Computed values

compound & space group & theory & remark & net magnetic moment [μB/formula unit] \\
\hline
BSc$_3$Se$_6$ & P31m & r²SCAN+rVV10 & - & 0.00 \\
GeMnSr & P4/nmm & r²SCAN & - & 0.00 \\
As$_2$S$_2$Te & Cmc2$_1$ & optB86b-vdW & - & 0.00 \\
Fe$_3$NiSi & R3m & r²SCAN & - & 7.99 \\
AcFeO$_3$ & Imma & r²SCAN+U & - & 0.00 \\
Fe3Co4Ni5 & Pmm2 & GGA-PBEsol & another spin order may be lower & 17.24 \\
CoO$_{12}$Pu$_3$Rb$_2$ & P$\bar{1}$ & r²SCAN+U & - & 9.0 \\
MgGeO3 & R-3c & r²SCAN & - & 0.00 \\
Hf$_2$Mn$_3$Re & R$\bar{3}$m & optPBE-vdW & another spin order may be lower & 3.06 \\
wurtzite-derived Mg$_2$N$_3$P & - & HSE06+D3 & - & 0.00 \\
CrTa2Se4 & C2/m & r²SCAN & - & 0.00 \\
KLaTiReO6 & C2/m & r²SCAN & - & 0.00 \\
Ti6Sn7O26 & C2/c & r²SCAN & - & 0.00 \\
Sc10RuSn5N & Cm & r²SCAN & the magnetic order is undecided & 0.00 \\
VO2 & Pnma & r²SCAN & - & 1.00 \\
FeMnPd & I4mm & GGA-PBEsol & not the ground state & 6.68 \\
BaIn & Cmcm & r²SCAN & - & 0.00 \\
Al$_2$Co$_4$MnSc & I4$_1$/amd & r²SCAN & - & 0.00 \\
FeNiTa & Imma & r²SCAN & - & 0.00 \\
Zr2CdTl & P4/mmm & r²SCAN & - & 0.00 \\
Au$_4$Cr & I4/m & r²SCAN & other calculations of this phase find no net moment & 4.11 \\
Ge$_7$MnO$_{32}$Zr$_8$ & C2 & HSE06 & the magnetic order is undecided & 3.00 \\
C$_{10}$Rb$_2$Te$_3$ & P2/m & r²SCAN+rVV10 & - & 0.00 \\
NaCaPuF6 & P3 & r²SCAN & - & 0.00 \\
SrCdSbF & P4/nmm & r²SCAN & - & 0.00 \\
KY5Ag4O10 & P63/mmc & r²SCAN & - & 0.00 \\
CoMnSi$_2$ & P2$_1$ & r²SCAN & - & 2.05 \\
Ag3CuF6 & P21/c & HSE06 & - & 0.00 \\
BaMn(SO4)2 & P321 & r²SCAN+U & - & 5.00 \\
CoNi$_3$ & C2/m & OFR2 & another spin order may be lower & 3.59 \\
LiMnO$_2$ & I4$_1$/amd & r²SCAN+U & - & 0.00 \\
Ba$_2$H$_6$Pt & Cmce & r²SCAN & - & 0.00 \\